r2SCAN+rVV10 with HSE06 band edges run on MgTe3Zn2 in Cc, V(Te), Wyckoff position 4a (0.37, 0.24, 0.63) (remark: further charges may be stable) finished: ZPL for capture of a valence-band hole (initial charge state +1) = 1.42 eV, Franck-Condon shift d_FC for capture of a hole by a center of charge +1 = 1.04 eV, mean phonon energy of the q → q + 1 hole-capture transition with q = +1 = 14 meV, lower bound on the HR factor for hole capture at charge +1 = 72.3, classical barrier height E_b for nonradiative h⁺ capture at q = +1 = 0.03 eV
r2SCAN run on Y4Pd12Al in Im-3m finished: second-order elastic constant C11 = 197 GPa, second-order elastic constant C12 = 108 GPa, second-order elastic constant C44 = 45.3 GPa
HSE06 run on Mn5O8 in C2/m finished: theoretical smallest valence-to-conduction band separation at the same k-point = 2.45 eV
r2SCAN run on GaLa3Ni2 in P21/c finished: formation energy per atom = -0.37 eV per atom